First-principles data

Q: What does PET-OMAD-S (machine-learned potential) give for Li2BaGa2 (space group I4/mmm)?
A: The unit-cell volume (Z = 2) is 232.4 Å³.

Task: estimate the r2SCAN result for orthorhombic Cu2RhTe4 (space group No. 74).
Answer: unit-cell volume (Z = 4) 670.9 Å³ and volume per atom 23.96 Å³